Pd$_{7}$Sn$_{2}$Zr (I4/mmm) by DFT-r2SCAN -> main component V$_{zz}$ of the EFG tensor at Zr -1.16 ×10²¹ V/m², asymmetry parameter of the electric field gradient at Zr 0.00, modulus of the zirconium nuclear quadrupole coupling e²Qq/h 4.95 MHz, highest NQR transition frequency for Zr 1.48 MHz, main component V$_{zz}$ of the EFG tensor at Sn -7.66 ×10²¹ V/m², asymmetry parameter of the electric field gradient at Sn 0.00